Formula & Symmetry & Case & Functional & Result \\
\hline
cubic gallium arsenide & - & As 3d5/2 photoelectron line & HSE06 & binding energy from the valence band top 40.06 eV \\
Sb$_{8}$Se$_{3}$S$_{9}$ & #2 & Sb 3d5/2 photoelectron line & HSE06 & binding energy from the valence band top 525.81 eV \\
In$_{3}$AlAs$_{4}$ & #215 & Al 2p3/2 photoelectron line & HSE06 & binding energy from the valence band top 72.93 eV \\
In$_{3}$AlSb$_{4}$ & #215 & Sb 3d photoelectron line, reference: antimony, in space group 166 & r2SCAN & binding energy from the valence band top 527.44 eV; binding energy shift -0.76 eV; initial state part of the shift -1.12 eV; screening part of the shift 0.36 eV \\
zinc-blende beryllium selenide & - & Be 1s photoelectron line & HSE06 & binding energy from the valence band top 111.74 eV \\
Ba$_{3}$Lu$_{4}$O$_{9}$ & #155 & O 1s photoelectron line & HSE06 & binding energy from the valence band top 526.09 eV \\
orthorhombic BaCu$_{2}$S$_{2}$ & - & S 2p3/2 photoelectron line & HSE06 & binding energy from the valence band top 161.13 eV \\
α-silver gallium oxide & - & Ag 3d photoelectron line, reference: silver, in space group 225 & r2SCAN & binding energy from the valence band top 367.56 eV; binding energy shift -0.74 eV; initial state part of the shift -1.48 eV; screening part of the shift 0.74 eV \\
Ca4Al6O13 & I-43m & Al 2p core level, reference: aluminium, in space group 225 & r2SCAN & binding energy from the valence band top 70.92 eV; binding energy shift -1.78 eV; initial state part of the shift -4.54 eV; screening part of the shift 2.76 eV \\
α-bismuth niobate & - & Bi 4f7/2 photoelectron line & HSE06 & binding energy from the valence band top 155.19 eV \\
chalcopyrite MgSiAs2 & I-42d & As 3d core level, reference: arsenic, in space group 166 & r2SCAN & binding energy from the valence band top 40.06 eV; binding energy shift -1.64 eV; initial state part of the shift -2.13 eV; screening part of the shift 0.50 eV \\
2H-cuprous aluminate & #194 & O 1s photoelectron line & HSE06 & binding energy from the valence band top 529.16 eV \\
C2H3O7PU & P2_1/c, no. 14 & XPS O 1s signal, reference: IrO2, in space group 136 & r2SCAN & binding energy from the valence band top 529.47 eV; binding energy shift -0.53 eV; initial state part of the shift -3.01 eV; screening part of the shift 2.49 eV \\
BiGaO$_{3}$ & #54 & O 1s photoelectron line & HSE06 & binding energy from the valence band top 527.37 eV \\
Sr3ZnIrO6 & C2/c, No. 15 & Ir 4f7/2 core electrons & HSE06 & binding energy from the valence band top 60.21 eV \\
Ag$_{3}$Sn$_{2}$Si$_{3}$P$_{6}$ & #217 & Ag 3d5/2 photoelectron line & HSE06 & binding energy from the valence band top 366.83 eV \\
AgAlS$_{2}$ (silver aluminium sulfide) & #156 & Al 2p photoelectron line, reference: aluminium, in space group 225 & r2SCAN & binding energy from the valence band top 73.12 eV; binding energy shift 0.42 eV; initial state part of the shift -0.54 eV; screening part of the shift 0.97 eV \\
α-vanadium(V) oxide & #59 & O 1s photoelectron line, reference: IrO2, in space group 136 & r2SCAN & binding energy from the valence band top 527.92 eV; binding energy shift -2.08 eV; initial state part of the shift -3.00 eV; screening part of the shift 0.93 eV \\
wolframite-type GaTaO4 & P2/c & Ga 2p core level, reference: gallium, in space group 64 & r2SCAN & binding energy from the valence band top 1115.19 eV; binding energy shift -1.21 eV; initial state part of the shift -3.26 eV; screening part of the shift 2.05 eV \\
chalcopyrite CdGeP2 & I-42d & Ge 3d5/2 core level & HSE06 & binding energy from the valence band top 29.29 eV \\